SnCdRh in P4/nmm, #129 | r2SCAN | bulk modulus 97 GPa